Crystal  Symmetry  Method  Result
ZrTi3Pd2  Amm2  PBEsol  cell volume 198.7 Å³; number of atoms in the cell 12; volume per atom 16.56 Å³
Gd3Pb7  Cmmm  PET-OMat-S (machine-learned potential)  cell volume V (20 atoms) 594.7 Å³; volume per atom 29.73 Å³
CoNi₃B₂  Fmm2  PBE  cell volume (24 atoms) 209.9 Å³
Al₂CoCu  P4/mmm  PBEsol  unit cell volume (Z = 1) 48.55 Å³
ZrNb₂MoS₈  Pmm2  r2SCAN+D3(BJ)  cell volume (12 atoms) 238.6 Å³; volume per atom 19.88 Å³
BaPbGeO5  C2/c  r2SCAN  unit cell volume (32 atoms) 491.2 Å³
Ta₂NbWRu₄  P4mm  PET-MAD-S 1.6 (machine-learned potential)  cell volume V (8 atoms) 124.5 Å³
wurtzite HgSe  P63mc  Stillinger-Weber (force field)  unit cell volume (Z = 2) 112.6 Å³
CaCo₄O₈  C2/m  r2SCANh  cell volume V 295.1 Å³; number of atoms in the cell 26
MgCd₂ZnSe₄  I4̄  MACE-MPA-0 (machine-learned potential)  unit-cell volume (16 atoms) 442.7 Å³
cubic perovskite CsCdBr3  Pm-3m  SevenNet-0 (machine-learned potential)  cell volume V 177.2 Å³; number of atoms in the cell 5
CaAt₂ (calcium astatide)  P3̄m1  r2SCAN+D3(BJ)  unit-cell volume (3 atoms) 130.3 Å³